Crystal, Space group, Theory, Result
BeAlB, #216, r²SCAN, formation energy -0.09 eV per atom
MoSeTe, #164, LDA, calculated energy band gap 0.41 eV
ThPd, Pnma, r²SCAN, electron group velocity at the Fermi surface 3.70 10⁵ m/s
Mg3Ni7B2, #166, r²SCAN, incompressibility 146 GPa